At the SevenNet-0 (machine-learned potential) level, neutral interstitial hydrogen in LaSrNaF₆ [No. 143] (27-atom cell, from the pure elements) shows an energy of formation of 2.59 eV.